Simulation summary

Calculations on BaCaIrAgN [Imma] (+1% biaxial strain in the (001) plane) with r2SCAN yield a volume per atom of 22.6 Å^3/atom. With r²SCAN+rVV10, we obtain for NaLiSn2Se4 [Fmm2, orthorhombic] a volume per atom of 24.5 Å^3/atom. With r2SCAN, we obtain for CsB3S5 [P1, triclinic] (-3% axial strain in the [100] direction) a volume per atom of 23.5 Å^3/atom. With r2SCAN, we obtain for Li4TlBiO6 [C2] a volume per atom of 10.9 Å^3/atom.